Calculated properties

We ran r2SCAN meta-GGA on SrAu2SiS3Se (P1) and found that its volume of the conventional unit cell (Z = 1) is 198.6 Å³ and its volume per atom is 24.82 Å³.
We ran DFT-LDA on Ni (Fm-3m) and found that its volume of the conventional unit cell (4 atoms) is 40.15 Å³.
We ran DFT (PBEsol) on Ni4Pt3Ge4 (P3m1, #156) and found that its volume of the conventional unit cell (11 atoms) is 152.9 Å³ and its volume per atom is 13.90 Å³.
When LiNa2N9 (C2/m, #12) is calculated with r2SCAN meta-GGA, the volume of the conventional unit cell is 309.5 Å³, the number of atoms in the cell is 24 and the volume per atom is 12.90 Å³.
When Bi3SbSe2Te4 (R3m, #160) is calculated with r²SCAN+D3(BJ), the volume of the conventional unit cell (hexagonal axes) is 967.0 Å³, the number of formula units Z is 3 and the volume per atom is 32.23 Å³.
When SnTiZr2Pb4O12 (I4mm, #107) is calculated with DFT (PBEsol), the volume of the conventional unit cell (40 atoms) is 548.9 Å³.
We ran PET-MAD-S 1.6 (machine-learned potential) on W3Ta2CN4 (I4/mmm, #139) and found that its volume of the conventional unit cell is 214.2 Å³ and its number of formula units Z is 2.
When Eu2PI (R-3m, #166) is calculated with DFT (PBEsol), the volume of the conventional unit cell (hexagonal axes, 12 atoms) is 351.1 Å³.
When Ti4RhCu3 (P4mm) is calculated with SevenNet-0 (machine-learned potential), the volume of the conventional unit cell (8 atoms) is 118.6 Å³.
We ran PET-OMAD-S (machine-learned potential) on TiHf3N4 (I4/mmm, #139) and found that its volume of the conventional unit cell is 174.4 Å³ and its number of formula units Z is 2.
When rock-salt lithium iodide is calculated with r²SCAN+rVV10, the volume of the conventional unit cell (8 atoms) is 212.2 Å³.
We ran DFT (PBEsol) on layered RhLiO2 (R-3m, #166) and found that its volume of the conventional unit cell (hexagonal axes, 12 atoms) is 111.7 Å³.
We ran r²SCAN+rVV10 on Fe4GeC12O12S4 (P-1) and found that its volume of the conventional unit cell (66 atoms) is 1066 Å³.
When WCr3V8 (C2/m, #12) is calculated with MACE-MPA-0 (machine-learned potential), the volume of the conventional unit cell (Z = 2) is 316.7 Å³ and the volume per atom is 13.19 Å³.
When PtPdFeV (I-4m2, #119) is calculated with r2SCAN meta-GGA, the volume of the conventional unit cell is 112.6 Å³ and the number of formula units Z is 2.
When AlGaLa2N4 (Pbca, #61) is calculated with r2SCAN meta-GGA, the volume of the conventional unit cell is 926.7 Å³, the number of formula units Z is 8 and the volume per atom is 14.48 Å³.
When AlScTe (P4/nmm, #129) is calculated with DFT (PBEsol), the volume of the conventional unit cell (6 atoms) is 131.3 Å³.
When aluminum orthoborate (Pnma, #62) is calculated with r2SCAN meta-GGA, the volume of the conventional unit cell is 163.2 Å³ and the number of formula units Z is 4.
We ran HSE06 hybrid DFT on InTlRb2F6 (Fm-3m, #225) and found that its volume of the conventional unit cell is 841.2 Å³ and its number of formula units Z is 4.
We ran SevenNet-l3i5 (machine-learned potential) on Ba2Sc2P2O (I4/mmm) and found that its volume of the conventional unit cell is 381.1 Å³ and its number of atoms in the cell is 14.
When Au4Ti (I4/m, #87) is calculated with PET-OMat-S (machine-learned potential), the volume of the conventional unit cell (10 atoms) is 172.7 Å³.
When Mo7VPd4N6 (R3m, #160) is calculated with r2SCAN meta-GGA, the volume of the conventional unit cell (hexagonal axes) is 624.2 Å³ and the number of formula units Z is 3.
We ran r2SCAN meta-GGA on Cu3Si2 (R-3m) and found that its volume of the conventional unit cell (hexagonal axes, 15 atoms) is 182.8 Å³.
We ran SevenNet-0 (machine-learned potential) on In2Co3 (P-3m1, #164) (remark: not the ground state) and found that its volume of the conventional unit cell (5 atoms) is 79.81 Å³ and its volume per atom is 15.96 Å³.